First-principles data

Formula & Space group & Case & Method & Remark & Result & expt. \\
\hline
BeGe2La & No. 63 & - & r²SCAN & - & nearest-neighbour Be–Ge distance 2.31 Å; nearest-neighbour La–Ge distance 3.18 Å & - \\
Sr2CeThP4 & P2/m & - & r²SCAN+rVV10 & - & 44 component of the elastic stiffness tensor in Voigt notation 50.7 GPa; 55 component of the elastic stiffness tensor in Voigt notation 50.7 GPa; 66 component of the elastic stiffness tensor in Voigt notation 46.6 GPa; 15 component of the elastic stiffness tensor in Voigt notation -15.4 GPa; 25 component of the elastic stiffness tensor in Voigt notation 15.3 GPa; 35 component of the elastic stiffness tensor in Voigt notation 0.1 GPa & - \\
vacancy-ordered double perovskite Rb2SnCl6 & Fm-3m & Ba substituting for Rb, 1 in 8 & r²SCAN & doubtful: it includes the strain energy of another functional's geometry & ΔE_sub -1.4 eV & - \\
NiTa2Te2O10 & P-1 & - & r²SCAN+U & - & principal EFG component Vzz at the Ni site 6.04 ×10²¹ V/m²; quadrupole asymmetry parameter for nickel 0.60; absolute value of eQV_zz/h at the nickel nucleus 23.6 MHz; maximum nickel nuclear quadrupole resonance (NQR) frequency 12.5 MHz; principal EFG component Vzz at the Ta site -19.1 ×10²¹ V/m²; quadrupole asymmetry parameter for tantalum 0.51 & - \\
calcite-type aluminium orthoborate & - & temperature: 300 & Boltzmann equation in r²SCAN & - & average lattice thermal conductivity at 300 K from the Boltzmann transport equation with r2SCAN 44.30 W/m·K; minimum over directions of the r2SCAN lattice thermal conductivity (LTC) at 300 K 42.5 W/m·K; κL,max/κL,min at 300 K (r2SCAN, BTE) 1.06; average phonon linewidth-to-frequency ratio at 300 K from the Boltzmann transport equation with r2SCAN 0.55 %; wave-like tunneling fraction of the lattice thermal conductivity at 300 K from the Boltzmann transport equation with r2SCAN 1.04 % & - \\
K5Ti2F12 & P1 & - & r²SCAN+U & - & volume 18 Å³ per atom & - \\
wollastonite-type calcium metagermanate & - & N_{O}, 2i, frac. coords. 0.26 0.32 0.27, growth conditions minimizing the defect's E_form & r²SCAN with HSE06 band edges & - & energy of formation for net charge +3 with the electron chemical potential at the VBM -0.99 eV; energy of formation for net charge 0 with the electron chemical potential at the VBM 2.90 eV; energy of formation for net charge -1 with the electron chemical potential at the VBM 5.71 eV & - \\
pyrochlore Lu2O7V2 & - & - & derived from Berry phases for the Born charges (r²SCAN+U) & - & maximum principal value of the vanadium Born effective charge tensor 6.77 e & - \\
TaVPt4Ni2 & C222 & - & r²SCAN & - & heat of formation -0.5 eV atom⁻¹ & - \\
rutile TiO2 & P42/mnm & H on O's site & DD-RSH-CAM & further charges may be stable & charge-state transition level (+/0) referenced to the VBM 3.13 eV & TiO2 (phase not stated): defect level below the conduction band = 20 meV (for H, shallow donor) \\
CoCr2Ni3 & No. 13 & - & r²SCAN & - & heat of formation 0.1 eV atom⁻¹ & - \\
Ba(OH)Br·2H2O & No. 129 & n-type carriers & r²SCAN+SOC & - & largest ratio of power factor to scattering time at 300 K 4.9 ×10¹⁰ W/(m K² s); largest ratio of power factor to scattering time at 600 K 11 ×10¹⁰ W/(m K² s); largest ratio of power factor to scattering time at 900 K 20 ×10¹⁰ W/(m K² s) & - \\